First-principles data

monolayer WSe2 on a Pd(110) electrode | r²SCAN+rVV10 with HSE06 band edges (remark: this method failed a lab check: a barrier's change between two contacts, against spectra) | electron injection barrier: 1.062 eV | hole injection barrier: 0.687 eV
V2C(111) on a MgO(100) substrate | r²SCAN+rVV10 with HSE06 band edges (remark: this method failed a lab check: a barrier's change between two metals on one substrate) | electron injection barrier: 2.32 eV | hole injection barrier: 4.38 eV
Pt2Si/Si(110) stack, with Y segregation | r²SCAN with HSE06 band edges (remark: this method failed its lab check) | electron injection barrier: 0.61 eV | hole injection barrier: 0.51 eV
interface between Mo(110) and bixbyite-structured In2O3(110) | r²SCAN+rVV10 with HSE06 band edges | electron injection barrier: -0.49 eV
LaNi3/CdZnTe2(001) stack | r²SCAN with HSE06 band edges (remark: this method failed its lab check) | electron injection barrier: 0.13 eV | hole injection barrier: 1.35 eV
InAlAs2 channel with an a-P0.8Be0.2O2.2 dielectric | r²SCAN with hybrid band edges (remark: a learned potential made the glass; this method failed its lab check) | ΔE_c (insulator relative to the semiconductor): 3.425 eV | ΔE_v (hole barrier): 4.693 eV
Fe3Si/AlN(000-1) stack | r²SCAN with HSE06 band edges (remark: this method failed its lab check) | electron injection barrier: 2.26 eV | hole injection barrier: 3.35 eV
RuAl/Ge(001) stack | r²SCAN with HSE06 band edges (remark: this method failed its lab check) | electron injection barrier: 0.64 eV | hole injection barrier: 0.01 eV